Task: estimate the r²SCAN result for BaPtGe (P213).
Answer: E_form -1.02 eV/atom

Task: estimate the r2SCAN+rVV10 result for Ba6InI5 (C2/m).
Answer: E_form -1.46 eV/atom

Q: What does r2SCAN+rVV10 give for AgTa2Te4 (Pm, monoclinic)?
A: The E_form is -0.34 eV/atom.

Q: What does r²SCAN give for Nb6VAu (Cmmm, orthorhombic)?
A: The E_form is -0.03 eV/atom.

Q: What does r²SCAN give for MgScHf (I4mm, tetragonal)?
A: The E_form is -0.01 eV/atom.

Task: estimate the r2SCAN+U result for Ca6PuO8 (Fm-3m, cubic).
Answer: E_form -3.28 eV/atom

Q: What does r²SCAN give for L21 Pd2TiIn?
A: The E_form is -0.62 eV/atom.

Task: estimate the r²SCAN result for Ni2AuGe4 (R-3m, rhombohedral).
Answer: E_form -0.12 eV/atom